According to DFT (LDA), wurtzite LiBr has a cell volume V of 91.88 Å³ and a number of atoms in the cell of 4.
At the DFT-PBEsol level, full-Heusler MnNi₂Sn shows a cell volume of 211.8 Å³ and a number of formula units Z of 4.
At the MACE-MPA-0 (machine-learned potential) level, Zr₂Si (space group I4/mcm, #140) shows a unit-cell volume (12 atoms) of 232.1 Å³.
At the SevenNet-0+D3(BJ) (machine-learned potential) level, Sr3Sc4O9 (space group R3) shows a unit-cell volume (hexagonal axes, Z = 3) of 659.3 Å³.
At the DFT-PBE level, BaLa₄InN₄ (space group Cmmm, #65) shows a unit cell volume of 456.0 Å³, a number of formula units Z of 2 and a volume per atom of 22.80 Å³.
At the PET-OMAD-S (machine-learned potential) level, NbCrAlC (space group P6̄m2, #187) shows a unit cell volume of 101.0 Å³ and a number of formula units Z of 2.
According to HSE06+D3, As2SeSBr2 (space group Pm) has a unit cell volume (6 atoms) of 160.2 Å³.
According to DFT-r2SCAN, CdGa₂SnO₆ (space group P6̄m2, #187) has a unit cell volume of 127.4 Å³, a number of formula units Z of 1 and a volume per atom of 12.74 Å³.
At the PET-OMat-S (machine-learned potential) level, Ba₃Sr₅Ca₂Zn₂ (space group Imm2, #44) shows a volume of the conventional unit cell of 1111 Å³ and a number of atoms in the cell of 24.
At the DFT-r2SCAN level, CdZnSi2As4 (space group I-4) shows a unit cell volume (16 atoms) of 363.2 Å³ and a volume per atom of 22.70 Å³.
According to HSE06+D3(BJ), As4Se5 (space group P21/m) has a unit cell volume of 463.1 Å³ and a number of formula units Z of 2.
According to PET-MAD-S 1.6 (machine-learned potential), Y₂CaSe₄ (space group Fd3̄m, #227) has a volume of the conventional unit cell of 1722 Å³, a number of atoms in the cell of 56 and a volume per atom of 30.75 Å³.
According to rigid-ion Morse (force field), Mg₃SiO₅ (space group R3m, #160) has a volume of the unit cell (hexagonal axes, Z = 9) of 941.1 Å³.
According to DFT-r2SCAN, Ge₃SnSe₂Te₂ (space group Pmmm, #47) has a unit cell volume of 206.4 Å³ and a number of formula units Z of 1.
At the DFT-r2SCAN level, LaAc₂V₂N₆ (space group P4/nmm, #129) shows a unit-cell volume of 321.6 Å³ and a number of formula units Z of 2.
According to DFT-r2SCAN, MgAu₅Al (space group P4/mmm, #123) has a unit cell volume (Z = 1) of 124.4 Å³ and a volume per atom of 17.78 Å³.